DFT results

Within r2SCAN+U, KTiVF6 [C2/c] is found to have a magnetic moment per formula unit of 0.00 μB. Rb2US4 [I4/mmm] was studied in r2SCAN+rVV10, where its magnetic moment equals 0.00 μB/formula unit. Within r²SCAN, LiAlC [F-43m] is found to have a total magnetic moment per formula unit of 0.00 μB. RbLiBr2 [Cmcm] was studied in r2SCAN+rVV10, where its total magnetization per formula unit equals 0.00 μ_B. RbKMn2N2 [P4mm] was studied in r²SCAN, where its magnetic moment equals 0.00 μB per formula unit. SrHfP2 [R-3m] was studied in HSE, where its total spin moment per formula unit equals 0.00 μB. Hg4BeIn2Te8 [I-4m2] was studied in r2SCAN+rVV10, where its net moment per formula unit equals 0.00 μB. Within r²SCAN, ScInTeO6 [P321] is found to have a net magnetic moment of 0.00 μB per formula unit. RaAg2Hg2S4 [P4/nbm] was studied in r2SCAN+rVV10, where its net magnetic moment equals 0.00 μB/formula unit. Fe3As [I-4] was studied in r²SCAN, where its net moment per formula unit equals 8.13 μB. Within r²SCAN, Co2NiRh [I-4] is found to have a net moment of 5.46 μB/formula unit. Within r2SCAN+rVV10, NaRuBrF5 [P-1] is found to have a total spin moment of 0.00 μB/formula unit. Cd2NiC10N4O8H14Cl4 [P-1] was studied in BEEF-vdW (remark: another spin order may be lower), where its magnetic moment equals 2.00 μB/formula unit. Within HSE, AgTa(BO3)2 [R-3] is found to have a total moment μ_tot of 0.00 μB per formula unit. MnFeGe [P-3m1] was studied in r²SCAN, where its total moment μ_tot equals 1.67 μB per formula unit. magnetoplumbite-type BaFe12O19 was studied in B3LYP, where its total moment μ_tot equals 20.00 μB per formula unit. Cu2SnS2Cl2 [R-3m] was studied in r²SCAN, where its magnetic moment per formula unit equals 0.00 μB. KNiBrCl2 [P4/mmm] was studied in r2SCAN+U+rVV10, where its total spin moment per formula unit equals 0.00 μB. Within HSE, PuOF [P4/nmm] (remark: other calculations of this phase find no net moment) is found to have a total spin moment per formula unit of 5.00 μB. LaAlI [P-3m1] was studied in r2SCAN+rVV10, where its net moment per formula unit equals 0.17 μB. Within r²SCAN, Mn9O8Cl2 [P-4m2] (remark: the magnetic order is undecided) is found to have a total magnetic moment of 5.00 μB per formula unit. GdCd3 [P63/mmc] was studied in r²SCAN, where its net magnetic moment equals 0.00 μB/formula unit. Gd2WO6 [P212121] was studied in r²SCAN (remark: the magnetic order is undecided), where its net magnetic moment equals 0.00 μB per formula unit. Within r2SCAN+U, NaCrVF6 [R3] is found to have a magnetic moment of 0.00 μB per formula unit.